{"compound": "TbP5O14", "space_group": "#14", "method": "r2SCAN shifted to the HSE06 gap", "refractive index at long wavelengths": 1.61, "electronic permittivity": 2.60, "refractive index at 589 nm": 1.62, "birefringence at long wavelengths": 0.023, "birefringence at 589 nm": 0.024, "Abbe number": 81}
{"compound": "Cs2BiF6", "space_group": "Fm-3m", "method": "r2SCAN shifted to the HSE06 gap", "refractive index at long wavelengths": 1.55, "electronic permittivity": 2.41, "refractive index at 589 nm": 1.57}
{"compound": "C12H16N2O6S2", "space_group": "#14", "method": "r2SCAN+rVV10 shifted to the HSE06 gap", "refractive index at long wavelengths": 1.72, "electronic permittivity": 2.97, "refractive index at 589 nm": 1.77, "birefringence at long wavelengths": 0.221, "birefringence at 589 nm": 0.263, "Abbe number": 18}
{"compound": "Rb4Cd2PbGe", "space_group": "#38", "method": "r2SCAN shifted to the HSE06 gap", "refractive index at long wavelengths": 3.30, "electronic permittivity": 10.9, "refractive index at 589 nm": 4.00, "birefringence at long wavelengths": 0.642, "birefringence at 589 nm": 2.274, "onset of direct absorption at 1 per μm [eV]": 0.83}
{"compound": "Ba4CuRe2O12", "space_group": "#12", "method": "r2SCAN shifted to the HSE06 gap", "refractive index at long wavelengths": 2.22, "electronic permittivity": 4.94, "refractive index at 589 nm": 2.31, "birefringence at long wavelengths": 0.074, "birefringence at 589 nm": 0.093, "Abbe number": 19}
{"compound": "C10H10Br4Cl2CuN2", "space_group": "#15", "method": "r2SCAN+rVV10 shifted to the HSE06 gap", "refractive index at long wavelengths": 1.80, "electronic permittivity": 3.24, "refractive index at 589 nm": 1.91, "birefringence at long wavelengths": 0.150, "birefringence at 589 nm": 0.134, "onset of direct absorption at 1 per μm [eV]": 2.25}
{"compound": "Pb5ZnGa6S15", "space_group": "#40", "method": "r2SCAN shifted to the HSE06 gap + spin-orbit coupling", "refractive index at long wavelengths": 2.68, "electronic permittivity": 7.17, "refractive index at 589 nm": 2.95, "birefringence at long wavelengths": 0.070, "birefringence at 589 nm": 0.116, "onset of direct absorption at 1 per μm [eV]": 2.70}
{"compound": "Cs2Ca2BiAs", "space_group": "#99", "method": "r2SCAN shifted to the HSE06 gap + spin-orbit coupling", "refractive index at long wavelengths": 2.55, "electronic permittivity": 6.50, "refractive index at 589 nm": 3.21, "birefringence at long wavelengths": 0.026, "birefringence at 589 nm": 0.398, "onset of direct absorption at 1 per μm [eV]": 1.65}
{"compound": "Rb2AgBi", "space_group": "#63", "method": "r2SCAN+rVV10 shifted to the HSE06 gap", "refractive index at long wavelengths": 2.76, "electronic permittivity": 7.63, "refractive index at 589 nm": 4.03, "birefringence at long wavelengths": 0.524, "birefringence at 589 nm": 1.027, "onset of direct absorption at 1 per μm [eV]": 1.81}
{"compound": "Fr2IrF6", "space_group": "I4/mmm", "method": "r2SCAN shifted to the HSE06 gap", "refractive index at long wavelengths": 1.57, "electronic permittivity": 2.46, "refractive index at 589 nm": 1.59, "birefringence at long wavelengths": 0.023, "birefringence at 589 nm": 0.024, "onset of direct absorption at 1 per μm [eV]": 5.73}
{"compound": "Li2B6O9F2", "space_group": "#9", "method": "r2SCAN shifted to the HSE06 gap", "refractive index at long wavelengths": 1.50, "electronic permittivity": 2.25, "refractive index at 589 nm": 1.51, "birefringence at long wavelengths": 0.062, "birefringence at 589 nm": 0.064, "Abbe number": 88}
{"compound": "KZnAsSe3", "space_group": "P21/m", "method": "r2SCAN+rVV10 shifted to the HSE06 gap", "refractive index at long wavelengths": 2.87, "electronic permittivity": 8.21, "refractive index at 589 nm": 3.47, "birefringence at long wavelengths": 0.599, "birefringence at 589 nm": 1.260, "onset of direct absorption at 1 per μm [eV]": 2.15}
{"compound": "KP4N7", "space_group": "Pnma", "method": "r2SCAN shifted to the HSE06 gap", "refractive index at long wavelengths": 1.93, "electronic permittivity": 3.74, "refractive index at 589 nm": 1.96, "birefringence at long wavelengths": 0.038, "birefringence at 589 nm": 0.041, "Abbe number": 48}
{"compound": "K2Mg2BiSb", "space_group": "#99", "method": "r2SCAN shifted to the HSE06 gap + spin-orbit coupling", "refractive index at long wavelengths": 2.86, "electronic permittivity": 8.15, "refractive index at 589 nm": 3.51, "birefringence at long wavelengths": 0.116, "birefringence at 589 nm": 0.181, "onset of direct absorption at 1 per μm [eV]": 1.33}
{"compound": "KNa5H6", "space_group": "C2/m", "method": "r2SCAN shifted to the HSE06 gap", "refractive index at long wavelengths": 1.65, "electronic permittivity": 2.71, "refractive index at 589 nm": 1.70, "birefringence at long wavelengths": 0.004, "birefringence at 589 nm": 0.005, "Abbe number": 18}
{"compound": "Np3Se5", "space_group": "#62", "method": "r2SCAN shifted to the HSE06 gap", "refractive index at long wavelengths": 3.18, "electronic permittivity": 10.1, "refractive index at 589 nm": 3.17, "birefringence at long wavelengths": 0.125, "birefringence at 589 nm": 0.194, "onset of direct absorption at 1 per μm [eV]": 1.16}
{"compound": "Sn2SeS3", "space_group": "#8", "method": "r2SCAN+rVV10 shifted to the HSE06 gap", "refractive index at long wavelengths": 2.75, "electronic permittivity": 7.56, "refractive index at 589 nm": 3.05, "birefringence at long wavelengths": 0.116, "birefringence at 589 nm": 0.082, "onset of direct absorption at 1 per μm [eV]": 2.28}
{"compound": "ThAl4C4", "space_group": "#87", "method": "r2SCAN shifted to the HSE06 gap", "refractive index at long wavelengths": 3.29, "electronic permittivity": 10.9, "refractive index at 589 nm": 3.28, "birefringence at long wavelengths": 0.148, "birefringence at 589 nm": 0.057, "onset of direct absorption at 1 per μm [eV]": 0.90}
{"compound": "Ba2Ag2S3", "space_group": "#12", "method": "r2SCAN+rVV10 shifted to the HSE06 gap", "refractive index at long wavelengths": 2.46, "electronic permittivity": 6.06, "refractive index at 589 nm": 2.68, "birefringence at long wavelengths": 0.089, "birefringence at 589 nm": 0.083, "onset of direct absorption at 1 per μm [eV]": 2.33}
{"compound": "Ag2InAlTe4", "space_group": "I-4", "method": "r2SCAN+rVV10 shifted to the HSE06 gap", "refractive index at long wavelengths": 2.85, "electronic permittivity": 8.15, "refractive index at 589 nm": 3.37, "birefringence at long wavelengths": 0.013, "birefringence at 589 nm": 0.011, "onset of direct absorption at 1 per μm [eV]": 1.63}
{"compound": "C8H7N3O", "space_group": "#14", "method": "r2SCAN+rVV10 shifted to the HSE06 gap", "refractive index at long wavelengths": 1.81, "electronic permittivity": 3.29, "refractive index at 589 nm": 1.87, "birefringence at long wavelengths": 0.457, "birefringence at 589 nm": 0.530, "Abbe number": 18}
{"compound": "Am2Zr7O16", "space_group": "#148", "method": "r2SCAN shifted to the HSE06 gap", "refractive index at long wavelengths": 2.46, "electronic permittivity": 6.06, "refractive index at 589 nm": 2.28, "birefringence at long wavelengths": 0.087, "birefringence at 589 nm": 0.543, "onset of direct absorption at 1 per μm [eV]": 1.42}
{"compound": "C12H22Se2Si2", "space_group": "#2", "method": "r2SCAN+rVV10 shifted to the HSE06 gap", "refractive index at long wavelengths": 1.73, "electronic permittivity": 3.00, "refractive index at 589 nm": 1.77, "birefringence at long wavelengths": 0.147, "birefringence at 589 nm": 0.168, "Abbe number": 30}
{"compound": "BaAgBiS3", "space_group": "#11", "method": "r2SCAN shifted to the HSE06 gap + spin-orbit coupling", "refractive index at long wavelengths": 2.83, "electronic permittivity": 8.03, "refractive index at 589 nm": 3.26, "birefringence at long wavelengths": 0.137, "birefringence at 589 nm": 0.227, "onset of direct absorption at 1 per μm [eV]": 1.83}